Computed values

With r²SCAN, we obtain for CePt3B in P4mm, no. 99 an ε2^inter(0.5 eV) of 33, an ε2^inter(0.75 eV) of 25, an ε2^inter(1 eV) of 30, an ε2^inter(1.25 eV) of 34, an ε2^inter(1.5 eV) of 30 and an ε2^inter(2 eV) of 32.
With r²SCAN, we obtain for YFeBN in P4/nmm, no. 129 an ε2^inter(3 eV) of 10 and an ε2^inter(5 eV) of 5.1.
Calculations on V11CrB8 in P2/m, no. 10 with r²SCAN yield an ε2^inter(3 eV) of 21 and an ε2^inter(5 eV) of 12.
With r²SCAN, we obtain for TiTaMoRh in F-43m, no. 216 an ε2^inter(3 eV) of 24 and an ε2^inter(5 eV) of 15.
Calculations on MgZnAl3 in P21/m, no. 11 with r²SCAN yield an ε2^inter(0.5 eV) of 185, an ε2^inter(0.75 eV) of 137, an ε2^inter(1 eV) of 85, an ε2^inter(1.25 eV) of 66, an ε2^inter(1.5 eV) of 49 and an ε2^inter(2 eV) of 24.
Calculations on Y2SnS in R3m, no. 160 with r²SCAN yield an ε2^inter(3 eV) of 9.4 and an ε2^inter(5 eV) of 6.5.
Calculations on Sr4CdTl3 in I4/mmm, no. 139 with r²SCAN yield an ε2^inter(0.5 eV) of 67, an ε2^inter(0.75 eV) of 29, an ε2^inter(1 eV) of 22, an ε2^inter(1.25 eV) of 21, an ε2^inter(1.5 eV) of 14 and an ε2^inter(2 eV) of 6.9.
With r²SCAN, we obtain for BaAg5Sn2 in Immm, no. 71 an ε2^inter(0.5 eV) of 59, an ε2^inter(0.75 eV) of 26, an ε2^inter(1 eV) of 19, an ε2^inter(1.25 eV) of 20, an ε2^inter(1.5 eV) of 20 and an ε2^inter(2 eV) of 15.